DFT results

| crystal | space group | theory | d ln M/d ln V | inverse volume compressibility [GPa] |
|---|---|---|---|---|
| Ba-Mg-Ag compound Ba2Mg5Ag5 | Pmmm, no. 47 | DFT (r2SCAN) | -2.20 | 42.0 |
| Hf-Ni-Ru-Ga compound HfNiRuGa | F-43m, no. 216 | DFT (r2SCAN) | 8.12 | 187 |
| WSi2O6 | C2/c, no. 15 | r²SCAN+U | 0.06 | 111 |
| Y12Ru3In2 | I4/mmm | DFT (r2SCAN) | 4.71 | 55.5 |